Computed values

Task: estimate the r2SCAN+rVV10 result for cubic KMnF3 (110) on top of orthorhombic GdScO3 (001).
Answer: work of separation 2.18 J/m² and shortest distance across 2.02 Å

Task: estimate the r2SCAN+rVV10 with HSE06 band edges result for tetragonal CaGeN2 (001)/tetragonal ZnGeP2 (100).
Answer: valence offset (film less substrate) -1.30 eV and conduction offset (film less substrate) 0.846 eV